melt-quenched amorphous 22In₂O₃-42.7SnO₂-35.4SiO₂ (mol%)
functional: r2SCAN+rVV10
remark: a learned potential made the glass
density: 5.466 g/cc
tensile modulus: 96.181 GPa
average cation coordination: 5.237
mean bond length: 2.005 Å
formation energy per atom (E_form): -2.104 eV/atom

La₆ZnIn₂ (P6̄2m, #189)
functional: r2SCAN meta-GGA
average volume per atom: 33 A^3/atom

RhSBr (F4̄3m, #216)
functional: r2SCAN meta-GGA
density-of-states mass of conduction electrons: 0.97 m0
effective conduction band density of states (300 K): 2.4e+19 per cm³
CB1–CB2 separation: 0.59 eV
mh: 2.7 m0
density of states effective mass of holes: 10 m0
effective DOS Nv (T = 300 K): 8e+20 per cm³

Sc₂In₃Ga₂N₇ (I4mm, #107), under 2 GPa
functional: DFT (PBEsol)
average volume per atom: 11 A^3/atom

ordered Mg₀.₂₅Cd₀.₇₅O (I4/mmm, #139)
functional: DFT (PBEsol)
formation enthalpy: -1.5 eV/atom

Co₄ZrTaSi₄ (Cmmm, #65), +1.6% equibiaxial strain in (001), other strain components zero
functional: r2SCAN meta-GGA
lowest Γ-point phonon frequency excluding acoustic modes (imaginary reported as negative): 96.86 cm^-1

Sc₃Se₂S (Immm, #71), uniaxial strain ∥ [001]: -1%
functional: DFT-LDA
average volume per atom: 18 A^3/atom

BeAlAsTe (R3m, #160)
functional: HSE06+D3
average volume per atom: 22 A^3/atom

AgYSn₂ (P4/mmm, #123), with the lattice vectors of MgYSn₂
functional: r2SCAN meta-GGA
density of states within about 0.2 eV of the Fermi energy: 0.431 states/eV per atom

Mg2TaN3 (C2/m), interstitial N, in the growth that favours it most
functional: r2SCAN with HSE06 band edges
formation energy at the VBM for charge state +2: 2.83 eV
formation energy at the VBM for charge state +1: 3.63 eV
formation energy at the VBM for charge state 0: 5.15 eV
formation energy at the VBM for charge state -1: 6.33 eV

ordered Hf₀.₇₅Zr₀.₂₅Se₂ (R3̄m, #166)
functional: r2SCAN+rVV10
ab-plane hole mass: 0.26 m0
hole mass parallel to the c-axis: 2.4 m0

Sc₂TeSe₂ (Immm, #71)
functional: HSE06+D3
calculated bandgap energy: 1.1 eV

Ca₂IrZn₃Ga₄ (P4̄m2, #115)
functional: r2SCAN meta-GGA
perceptual lightness L*: 83
CIELAB a* (+ red, − green): 2
color parameter b*: 9
C*: 9

Ru₂MoAl (P4/mmm, #123)
functional: r2SCAN meta-GGA
Vzz at the Ru nucleus: 2.73 ×10²¹ V/m²
Ru quadrupolar asymmetry parameter ηQ: 0.00
Ru quadrupolar coupling constant CQ (absolute value): 30.4 MHz
frequency of the uppermost Ru NQR line: 9.11 MHz
Vzz at the Mo nucleus: 4.74 ×10²¹ V/m²
Mo quadrupolar asymmetry parameter ηQ: 0.00

Hf₂AgN (Cmcm, #63)
functional: r2SCAN meta-GGA
elastic modulus c11: 321 GPa
elastic modulus c12: 68.4 GPa
elastic modulus c13: 103 GPa
elastic modulus c22: 245 GPa
elastic modulus c23: 117 GPa
elastic modulus c33: 318 GPa

PdAg₂Au (P4/mmm, #123)
functional: r2SCAN meta-GGA
shear modulus G: 35.1 GPa
tensile modulus: 96.9 GPa
lateral contraction ratio ν: 0.38
density: 12.9 g/cc
modulus of hydrostatic compression: 134 GPa
Ranganathan–Ostoja-Starzewski anisotropy index: 1.1